{"formula": "tetragonal ZnIn2Se4(100) deposited on cubic GaAs(110)", "xc": "r²SCAN+rVV10 with HSE06 band edges", "valence offset (film less substrate) [eV]": -0.657, "conduction offset (film less substrate) [eV]": -0.146}
{"formula": "P-3m1 CaCd2P2(10-11) on I4/mcm SrS2(100)", "xc": "r²SCAN+rVV10 with HSE06 band edges", "valence offset (film less substrate) [eV]": 0.87, "conduction offset (film less substrate) [eV]": 0.12}
{"formula": "tetragonal Bi2OS2(001) deposited on orthorhombic BaH2(100)", "xc": "r²SCAN+rVV10 with HSE06 band edges", "valence offset (film less substrate) [eV]": 0.911, "conduction offset (film less substrate) [eV]": -2.03}
{"formula": "P63mc CdBr2(0001) [4H polytype] on P63/mmc BN(0001)", "xc": "r²SCAN+rVV10 with HSE06 band edges", "valence offset (film less substrate) [eV]": -1.05, "conduction offset (film less substrate) [eV]": -2.68}
{"formula": "tetragonal SnO2(100) deposited on cubic SiC2N4(100), coincidence cell 4", "xc": "r²SCAN+rVV10 with HSE06 band edges", "valence offset (film less substrate) [eV]": -1.12, "conduction offset (film less substrate) [eV]": -3.83}
{"formula": "P-4m2 AlGaAs2(100) [zincblende (110)] on I-42d ZnSiAs2(110)", "xc": "r²SCAN+rVV10 with HSE06 band edges", "remark": "not checked against measurements", "valence offset (film less substrate) [eV]": -0.11, "conduction offset (film less substrate) [eV]": -0.05}
{"formula": "cubic AlP(110) deposited on cubic FeSi(110)", "xc": "r²SCAN+rVV10 with HSE06 band edges", "valence offset (film less substrate) [eV]": -0.923, "conduction offset (film less substrate) [eV]": -0.114}
{"formula": "orthorhombic Ge2ON2(110) deposited on cubic C(110)", "xc": "r²SCAN+rVV10 with HSE06 band edges", "valence offset (film less substrate) [eV]": -1.53, "conduction offset (film less substrate) [eV]": -2.37}
{"formula": "F-43m CuBr(100) on F-43m GaAs(100), fit 2", "xc": "r²SCAN+rVV10 with HSE06 band edges", "remark": "not checked against measurements", "valence offset (film less substrate) [eV]": -0.08, "conduction offset (film less substrate) [eV]": 0.80, "observed": "the interface of GaAs with CuBr: valence band offset = 0.85 eV (in size, photoemission), conduction band offset = 0.74 eV (in size, photoemission)"}
{"formula": "orthorhombic CaB2O4(001) deposited on rhombohedral RbErS2(10-14)", "xc": "r²SCAN+rVV10 with HSE06 band edges", "remark": "4f levels left out", "valence offset (film less substrate) [eV]": -2.58, "conduction offset (film less substrate) [eV]": 1.48}
{"formula": "cubic PbS(100) deposited on tetragonal SnO2(100)", "xc": "r²SCAN+rVV10 with HSE06 band edges", "valence offset (film less substrate) [eV]": 3.76}
{"formula": "P4/nmm AgLaOS(001) on P63/mmc MoSe2(0001)", "xc": "r²SCAN+rVV10 with HSE06 band edges", "valence offset (film less substrate) [eV]": 0.741, "conduction offset (film less substrate) [eV]": 1.73}
{"formula": "orthorhombic InPO4(010) deposited on hexagonal ZnO(10-10)", "xc": "r²SCAN+rVV10 with HSE06 band edges", "valence offset (film less substrate) [eV]": -0.111, "conduction offset (film less substrate) [eV]": 1.90}
{"formula": "P63mc AlN(11-20) on P-43m Cu3NbS4(110)", "xc": "r²SCAN+rVV10 with HSE06 band edges", "valence offset (film less substrate) [eV]": -1.07, "conduction offset (film less substrate) [eV]": 2.00}
{"formula": "cubic Si(110) deposited on cubic Bi4Ge3O12(110)", "xc": "r²SCAN+rVV10 with HSE06 band edges", "valence offset (film less substrate) [eV]": 3.06, "conduction offset (film less substrate) [eV]": -0.403}
{"formula": "C2/m As2Te3(001) on P21/c La2SiO5(10-1)", "xc": "r²SCAN+rVV10 with HSE06 band edges", "valence offset (film less substrate) [eV]": 2.70, "conduction offset (film less substrate) [eV]": -2.88}
{"formula": "trigonal ZrS2(0001) deposited on monoclinic Ba2TiO4(001)", "xc": "r²SCAN+rVV10 with HSE06 band edges", "valence offset (film less substrate) [eV]": -0.602, "conduction offset (film less substrate) [eV]": -4.70}
{"formula": "tetragonal BaHBr(001) deposited on hexagonal GaN(10-10)", "xc": "r²SCAN+rVV10 with HSE06 band edges", "valence offset (film less substrate) [eV]": -0.14, "conduction offset (film less substrate) [eV]": 0.74}
{"formula": "cubic ZnSe(110) deposited on tetragonal ZnSiAs2(110)", "xc": "r²SCAN+rVV10", "remark": "not checked against measurements", "valence offset (film less substrate) [eV]": -0.79, "conduction offset (film less substrate) [eV]": -0.35}
{"formula": "tetragonal PbTiO3(210) deposited on cubic LaP(100)", "xc": "r²SCAN+rVV10 with HSE06 band edges", "valence offset (film less substrate) [eV]": -2.08, "conduction offset (film less substrate) [eV]": 0.71}
{"formula": "tetragonal SnO2(100) deposited on monoclinic BiScO3(010), coincidence cell 2", "xc": "r²SCAN+rVV10 with HSE06 band edges", "valence offset (film less substrate) [eV]": -0.758, "conduction offset (film less substrate) [eV]": -1.49}
{"formula": "P63mc InN(0001)A on R-3m KPrS2(0001)", "xc": "r²SCAN+rVV10 with HSE06 band edges", "remark": "4f levels left out", "valence offset (film less substrate) [eV]": 0.473, "conduction offset (film less substrate) [eV]": -1.92}
{"formula": "Fm-3m YN(100) on P-3m1 TiS2(0001)", "xc": "r²SCAN+rVV10 with HSE06 band edges", "valence offset (film less substrate) [eV]": -0.18, "conduction offset (film less substrate) [eV]": 0.27}
{"formula": "I-42d CuGaTe2(110) on P3221 SiO2(01-11)", "xc": "r²SCAN+rVV10 with HSE06 band edges", "valence offset (film less substrate) [eV]": 3.56, "conduction offset (film less substrate) [eV]": -3.10}